DFT results

At the DFT (PBEsol) level, rhombohedral Ru5CoNi (R3m) (remark: another spin order may be lower) shows a total magnetic moment per formula unit of 2.07 Bohr magnetons.
According to DFT (PBEsol), orthorhombic ScAl2B4 (Immm) has a total magnetic moment per formula unit of 0.00 Bohr magnetons.